DFT results

## monoclinic Sr2La6Cu3IrO16 (No. 12)
DFT-r2SCAN results
volume of the unit cell: 769.4 Å³
number of atoms in the cell: 56

## orthorhombic Rh2Sb (No. 62)
r2SCAN+D3(BJ)-ATM results
volume of the unit cell (Z = 4): 190.9 Å³

## CsCl-type ScAu
SCAN results
volume of the unit cell: 37.80 Å³
number of atoms in the cell: 2

## trigonal Co3Pd2Ge3 (No. 156)
MACE-MPA-0 (machine-learned potential) results
volume of the unit cell (8 atoms): 109.5 Å³